{"compound": "MgAg5", "space_group": "P-62m", "method": "r²SCAN", "total magnetic moment per atom [Bohr magnetons per atom]": 0.00}
{"compound": "Co5NiIn2", "space_group": "I4/mmm", "method": "r²SCAN", "total magnetic moment per atom [Bohr magnetons per atom]": 0.98}
{"compound": "Ba2CrNbS5O", "space_group": "I4mm", "method": "LAK", "remark": "not the ground state", "total magnetic moment per atom [Bohr magnetons per atom]": 0.30}
{"compound": "Ba5Pd2Sb", "space_group": "I4/mcm", "method": "r²SCAN", "total magnetic moment per atom [Bohr magnetons per atom]": 0.05}
{"compound": "LiMn3Ti2O10", "space_group": "P1", "method": "r2SCAN+U", "total magnetic moment per atom [Bohr magnetons per atom]": 0.00}
{"compound": "IrSi2", "space_group": "Fm-3m", "method": "r²SCAN", "total magnetic moment per atom [Bohr magnetons per atom]": 0.00}
{"compound": "Sr14Al8As3", "space_group": "R-3", "method": "r²SCAN", "total magnetic moment per atom [Bohr magnetons per atom]": 0.10}
{"compound": "RaMn(PO4)F2", "space_group": "P21/c", "method": "r2SCAN+U", "total magnetic moment per atom [Bohr magnetons per atom]": 0.00}
{"compound": "(OF2)(CF4)", "space_group": "Cmc21", "method": "HSE06+D3", "total magnetic moment per atom [Bohr magnetons per atom]": 0.00}
{"compound": "Li2CuSiS4", "space_group": "Pmn21", "method": "r²SCAN", "total magnetic moment per atom [Bohr magnetons per atom]": 0.00}
{"compound": "BaBPO5", "space_group": "P3221", "method": "r2SCAN0", "total magnetic moment per atom [Bohr magnetons per atom]": 0.00}
{"compound": "CsAgF3", "space_group": "I4/mmm", "method": "r²SCAN", "total magnetic moment per atom [Bohr magnetons per atom]": 0.00}